Calculated properties

Task: estimate the DFT-r2SCAN result for Au2 In1 Tb2 (space group P4/mbm).
Answer: resistivity temperature coefficient α at 300 K 0.34 % per K, ρ(77 K) 12 micro-ohm cm, ρ<sub>wire</sub> (8 nm, 300 K, best of three axes) 38 micro-ohm cm, current-weighted carrier mean free path ℓ (300 K) 3.9 nm, Drude relaxation time at 300 K 6.4 fs and electronic part of the thermal conductivity at 300 K derived from the electrical resistivity via the W–F law 14 W/(m·K)

Q: What does DFT-r2SCAN give for SrAg2InGa (space group Imm2)?
A: The resistivity temperature coefficient α at 300 K is 0.34 % per K, the ρ(77 K) is 4.2 micro-ohm cm, the ρ<sub>wire</sub> (8 nm, 300 K, best of three axes) is 31 micro-ohm cm, the current-weighted carrier mean free path ℓ (300 K) is 8.8 nm, the Drude relaxation time at 300 K is 9.3 fs and the electronic part of the thermal conductivity at 300 K derived from the electrical resistivity via the W–F law is 38 W/(m·K).

Task: estimate the DFT-r2SCAN result for Al2 Ba1 Ge2 Sr1 (space group P-3m1).
Answer: resistivity temperature coefficient α at 300 K 0.34 % per K, ρ(77 K) 26 micro-ohm cm, ρ<sub>wire</sub> (8 nm, 300 K, best of three axes) 110 micro-ohm cm, current-weighted carrier mean free path ℓ (300 K) 1.9 nm, Drude relaxation time at 300 K 3.3 fs and electronic part of the thermal conductivity at 300 K derived from the electrical resistivity via the W–F law 6.2 W/(m·K)

Task: estimate the DFT-r2SCAN result for C14 Laves phase DyMg<sub>2</sub>.
Answer: resistivity temperature coefficient α at 300 K 0.35 % per K, ρ(77 K) 9.5 micro-ohm cm, ρ<sub>wire</sub> (8 nm, 300 K, best of three axes) 63 micro-ohm cm, current-weighted carrier mean free path ℓ (300 K) 3.7 nm, Drude relaxation time at 300 K 9.2 fs and electronic part of the thermal conductivity at 300 K derived from the electrical resistivity via the W–F law 15 W/(m·K)

Q: What does DFT-r2SCAN give for YAuSn (space group P63mc)?
A: The resistivity temperature coefficient α at 300 K is 0.35 % per K, the ρ(77 K) is 9.9 micro-ohm cm, the ρ<sub>wire</sub> (8 nm, 300 K, best of three axes) is 150 micro-ohm cm, the current-weighted carrier mean free path ℓ (300 K) is 48 nm, the Drude relaxation time at 300 K is 42 fs and the electronic part of the thermal conductivity at 300 K derived from the electrical resistivity via the W–F law is 15 W/(m·K).

Q: What does DFT-r2SCAN give for Al4 Co1 Nd1 (space group Pmma)?
A: The resistivity temperature coefficient α at 300 K is 0.37 % per K, the ρ(77 K) is 9.1 micro-ohm cm, the ρ<sub>wire</sub> (8 nm, 300 K, best of three axes) is 110 micro-ohm cm, the current-weighted carrier mean free path ℓ (300 K) is 12 nm, the Drude relaxation time at 300 K is 20 fs and the electronic part of the thermal conductivity at 300 K derived from the electrical resistivity via the W–F law is 11 W/(m·K).

Q: What does DFT-r2SCAN give for As1 Ge1 Rh2 (space group Pmc2<sub>1</sub>)?
A: The resistivity temperature coefficient α at 300 K is 0.36 % per K, the ρ(77 K) is 3.9 micro-ohm cm, the ρ<sub>wire</sub> (8 nm, 300 K, best of three axes) is 23 micro-ohm cm, the current-weighted carrier mean free path ℓ (300 K) is 11 nm, the Drude relaxation time at 300 K is 16 fs and the electronic part of the thermal conductivity at 300 K derived from the electrical resistivity via the W–F law is 32 W/(m·K).

Task: estimate the DFT-r2SCAN result for NiAs-type ScTe.
Answer: resistivity temperature coefficient α at 300 K 0.36 % per K, ρ(77 K) 7.2 micro-ohm cm, ρ<sub>wire</sub> (8 nm, 300 K, best of three axes) 38 micro-ohm cm, current-weighted carrier mean free path ℓ (300 K) 4.8 nm, Drude relaxation time at 300 K 11 fs and electronic part of the thermal conductivity at 300 K derived from the electrical resistivity via the W–F law 17 W/(m·K)

Task: estimate the DFT-r2SCAN result for La1 Zn5 (space group P6/mmm).
Answer: resistivity temperature coefficient α at 300 K 0.35 % per K, ρ(77 K) 6.1 micro-ohm cm, ρ<sub>wire</sub> (8 nm, 300 K, best of three axes) 32 micro-ohm cm, current-weighted carrier mean free path ℓ (300 K) 6.3 nm, Drude relaxation time at 300 K 8.4 fs and electronic part of the thermal conductivity at 300 K derived from the electrical resistivity via the W–F law 24 W/(m·K)

Q: What does DFT-r2SCAN give for tetragonal Pt<sub>2</sub>Si?
A: The resistivity temperature coefficient α at 300 K is 0.36 % per K, the ρ(77 K) is 0.79 micro-ohm cm, the ρ<sub>wire</sub> (8 nm, 300 K, best of three axes) is 11 micro-ohm cm, the current-weighted carrier mean free path ℓ (300 K) is 36 nm, the Drude relaxation time at 300 K is 21 fs and the electronic part of the thermal conductivity at 300 K derived from the electrical resistivity via the W–F law is 170 W/(m·K).

Task: estimate the DFT-r2SCAN result for Mg3 Zn1 Zr12 (space group P4/mmm).
Answer: resistivity temperature coefficient α at 300 K 0.35 % per K, ρ(77 K) 20 micro-ohm cm, ρ<sub>wire</sub> (8 nm, 300 K, best of three axes) 130 micro-ohm cm, current-weighted carrier mean free path ℓ (300 K) 2.2 nm, Drude relaxation time at 300 K 7.9 fs and electronic part of the thermal conductivity at 300 K derived from the electrical resistivity via the W–F law 6.5 W/(m·K)

Task: estimate the DFT-r2SCAN result for Pd1 Ru4 Sc5 (space group P4/mmm).
Answer: resistivity temperature coefficient α at 300 K 0.37 % per K, ρ(77 K) 1.1 micro-ohm cm, ρ<sub>wire</sub> (8 nm, 300 K, best of three axes) 13 micro-ohm cm, current-weighted carrier mean free path ℓ (300 K) 15 nm, Drude relaxation time at 300 K 21 fs and electronic part of the thermal conductivity at 300 K derived from the electrical resistivity via the W–F law 95 W/(m·K)